Computed values

- Ti₃WO₆(PO₄)₂ (P1): r2SCAN unit-cell volume (Z = 1) 221.6 Å³
- ZnCdHg₈S₄Se₆ (C222): SevenNet-l3i5+D3(BJ) (machine-learned potential) unit cell volume 1088 Å³, number of atoms in the cell 40, volume per atom 27.20 Å³